Q: What does r2SCAN with HSE06 band edges give for a substitutional F impurity at the O site in Hf3SiO8 (space group I-42m) (site 8i at 0.19 0.19 0.16) (remark: further charges may be stable)?
A: The zero-phonon line for hole capture in charge state 0 is 5.43 eV, the Franck–Condon shift for hole capture at charge 0 is 1.05 eV, the average phonon energy ⟨ħω⟩ for hole trapping at a defect of charge 0 is 66 meV, the classical barrier for nonradiative hole capture in charge state 0 is 4.54 eV, the PL band maximum ħω_max for radiative capture of a VBM hole in charge state 0 is 4.38 eV and the luminescence band width at room temperature for capture of a hole by the defect with charge 0 is 0.67 eV.

Q: What does OFR2 give for TaNbCr4Mo2 (space group P-4m2) (remark: doubtful: it includes the strain energy of another functional's geometry)?
A: The formation energy is 0.11 eV/atom.

Task: estimate the r²SCAN result for Zr2Zn2InAl (space group P-6m2).
Answer: shortest Zn–Al distance 2.56 Å, shortest Zn–In distance 2.56 Å and shortest Zr–Zn distance 3.00 Å

Q: What does GGA-PBEsol give for Cu8AgAu (space group P2/m)?
A: The V/N is 12.7 Å^3/atom.